With r2SCAN meta-GGA, we obtain for Ta₄CN₃ (R3m) a cell volume V (hexagonal axes) of 261.4 Å³ and a number of atoms in the cell of 24.
With r2SCAN+rVV10, we obtain for Cs₂TlCuF₆ (Cmmm) a cell volume V (40 atoms) of 713.2 Å³ and a volume per atom of 17.83 Å³.
Calculations on Ga3AlNAs3 (P3m1) with HSE06 hybrid DFT yield a cell volume V (Z = 1) of 159.3 Å³.
With r2SCAN+rVV10, we obtain for RhSeBr (C2/m) a cell volume V of 270.2 Å³ and a number of formula units Z of 4.
With r2SCAN+rVV10, we obtain for C₂₀H₁₃NO₂ (P2₁) a cell volume V (Z = 2) of 719.3 Å³.
With r2SCAN meta-GGA, we obtain for InTaS₂ (P-6m2) a cell volume V of 83.68 Å³ and a number of formula units Z of 1.
Calculations on marcasite-type iron diselenide (Pnnm) with SevenNet-l3i5 (machine-learned potential) yield a cell volume V (Z = 2) of 100.3 Å³.
Calculations on Y₄Rh₂Au (R-3m) with PET-MAD-S 1.6 (machine-learned potential) yield a cell volume V (hexagonal axes) of 492.5 Å³ and a number of formula units Z of 3.